Computed values

## rhombohedral LaMg$_{3}$Rh$_{8}$ [R3m]
r²SCAN results
width of the energy range where the principal components of Re ε differ in sign: 0.00 eV
mean imaginary part of the interband dielectric function from 800 to 2500 nm: 59

## orthorhombic tricobalt boride [Pnma], neutral cobalt vacancy (VCo), site 4c at 0.02 0.25 0.13, Co-rich
r²SCAN results
defect formation energy without geometry optimisation: 1.68 eV

## ZnSrBaP2 [Cmc21]
PBEsol results
lowest ω$_{opt}$(Γ) (< 0 if imaginary): 63.86 cm^-1

## Ti5Sn3O [P63/mcm]
r²SCAN results
CIELAB lightness L*: 75
CIELAB red-green coordinate a*: 2
CIE b*: 2
CIELAB chroma: 3